[DFT-r2SCAN] YPd3O6 (yttrium palladium oxide) (Cmmm, #65): Y 4d PDOS per atom integrated over occupied states = 1.1, mean energy of the filled yttrium 4d states measured from the Fermi level = -4.99 eV, Pd 4d PDOS per atom integrated over occupied states = 8.2, mean energy of the filled palladium 4d states measured from the Fermi level = -3.79 eV, O 2p PDOS per atom integrated over occupied states = 4.9, mean energy of the filled oxygen 2p states measured from the Fermi level = -4.62 eV
[r2SCAN+rVV10] C5H3N3O2 (P21/c): C 2p PDOS per atom integrated over occupied states = 2.2, occupied C 2p band center relative to the valence band maximum = -5.59 eV, H 1s PDOS per atom integrated over occupied states = 0.5, occupied H 1s band center relative to the valence band maximum = -7.21 eV, O 2p PDOS per atom integrated over occupied states = 4.6, occupied O 2p band center relative to the valence band maximum = -3.09 eV
[r2SCAN+rVV10] Hf3VSe8 (hafnium vanadium selenide) (R-3m, #166): Hf 5d PDOS per atom integrated over occupied states = 2.7, V 3d PDOS per atom integrated over occupied states = 3.6, mean energy of the filled vanadium 3d states measured from the Fermi level = -2.05 eV, Se 4p PDOS per atom integrated over occupied states = 4.5, mean energy of the filled selenium 4p states measured from the Fermi level = -2.60 eV
[DFT-r2SCAN] Hf2Cu2Sn intermetallic (Cmmm, #65): Hf 5d PDOS per atom integrated over occupied states = 3.2, mean energy of the filled hafnium 5d states measured from the Fermi level = -2.32 eV, Cu 3d PDOS per atom integrated over occupied states = 9.6, mean energy of the filled copper 3d states measured from the Fermi level = -3.72 eV, Sn 5s PDOS per atom integrated over occupied states = 1.3, mean energy of the filled tin 5s states measured from the Fermi level = -8.19 eV